ilmenite magnesium metastannate was studied in hybrid DFT (HSE06), where its calculated min. direct gap equals 4.73 eV and its calculated band gap in the presence of spin-orbit coupling equals 4.51 eV. In experiments on MgSnO3 (phase not stated), the optical gap is 3.38 eV (film, direct allowed, spray-deposited from 1:1 Mg:Sn solution, annealed at 500 C, Tauc plot).

Within DFT (r2SCAN), TiRh3Zn2 in P4/mmm, #123 is found to have an unscreened Drude plasma energy of 3.97 eV, a minimum unscreened plasma energy over polarizations of 3.87 eV, a lowest plasmon energy of 13.08 eV, a solar absorptance at zero transmittance of 44 %, a daylight transmittance of a 10 nm film of 24 % and a bandwidth of hyperbolic dispersion of 0.00 eV.